Calculated properties

GaAl2BBi4 (P3m1) was studied in SevenNet-0 (machine-learned potential), where its volume of the conventional unit cell (Z = 1) equals 239.5 Å³ and its volume per atom equals 29.94 Å³. VCr7 (I4/mmm) was studied in r2SCAN+rVV10, where its volume of the conventional unit cell equals 183.0 Å³, its number of atoms in the cell equals 16 and its volume per atom equals 11.44 Å³. Within r2SCAN meta-GGA, LuCr2Si2 (I4/mmm) is found to have a volume of the conventional unit cell (Z = 2) of 162.5 Å³. YScAlN3 (I4mm) was studied in DFT (PBEsol), where its volume of the conventional unit cell (Z = 2) equals 139.9 Å³. Am3CmZr4O14 (R-3m) was studied in r2SCAN meta-GGA, where its volume of the conventional unit cell (hexagonal axes) equals 909.5 Å³ and its number of atoms in the cell equals 66. Within RPBE, MgGeN2 (magnesium germanium nitride) (P3m1) is found to have a volume of the conventional unit cell (4 atoms) of 51.64 Å³. Within DFT (PBEsol), Ag2ZnSiS4 (Pc) is found to have a volume of the conventional unit cell of 323.1 Å³ and a number of formula units Z of 2. Within GFN1-xTB (tight binding), β-titanium is found to have a volume of the conventional unit cell of 35.45 Å³, a number of atoms in the cell of 2 and a volume per atom of 17.72 Å³. Within r2SCAN meta-GGA, CdSnP2S6 (P-31c) is found to have a volume of the conventional unit cell (20 atoms) of 489.8 Å³. Within PET-MAD-S 1.6 (machine-learned potential), NbW2 (I4/mmm) is found to have a volume of the conventional unit cell (6 atoms) of 99.84 Å³ and a volume per atom of 16.64 Å³. CuAuO2 (R-3m) was studied in PET-MAD-S 1.6 (machine-learned potential), where its volume of the conventional unit cell (hexagonal axes) equals 171.0 Å³ and its number of formula units Z equals 3. Within DFT (PBEsol), α-zirconium monosilicide is found to have a volume of the conventional unit cell (8 atoms) of 138.3 Å³. LaPd2Ge2 (I4/mmm) was studied in r2SCAN meta-GGA, where its volume of the conventional unit cell equals 194.7 Å³ and its number of formula units Z equals 2. Within r2SCAN meta-GGA, Na2SrTa2O7 (I4/mmm) is found to have a volume of the conventional unit cell (Z = 2) of 319.4 Å³. PtPbSe (Pca21) was studied in rev-vdW-DF2, where its volume of the conventional unit cell (Z = 4) equals 277.4 Å³ and its volume per atom equals 23.12 Å³. PbNbSe2 (P63/mmc) was studied in r2SCAN+rVV10, where its volume of the conventional unit cell equals 193.8 Å³ and its number of atoms in the cell equals 8. Na2Mn5F12 (P1) was studied in r2SCAN meta-GGA, where its volume of the conventional unit cell (Z = 1) equals 261.1 Å³ and its volume per atom equals 13.74 Å³. Within OFR2, VTi2SiC4 (P3m1) is found to have a volume of the conventional unit cell (Z = 1) of 95.26 Å³. Within r2SCAN meta-GGA, Na3LiSe2 (P-4m2) is found to have a volume of the conventional unit cell of 144.2 Å³ and a number of formula units Z of 1. AlBAs2 (Cm) was studied in PET-MAD-S 1.6 (machine-learned potential), where its volume of the conventional unit cell (Z = 6) equals 464.9 Å³. Within r2SCANh, ZnGe5As2 (P-4m2) is found to have a volume of the conventional unit cell of 180.6 Å³ and a number of formula units Z of 1. RbMn4O8 (P21/m) was studied in r2SCAN meta-GGA, where its volume of the conventional unit cell equals 568.4 Å³ and its number of atoms in the cell equals 52. Within r2SCAN meta-GGA, V2IrTe6 (C2/m) is found to have a volume of the conventional unit cell (18 atoms) of 448.8 Å³ and a volume per atom of 24.93 Å³. Within HSE06 hybrid DFT, La2S3 (lanthanum sulfide) (R-3c) is found to have a volume of the conventional unit cell (hexagonal axes) of 886.2 Å³ and a number of atoms in the cell of 30.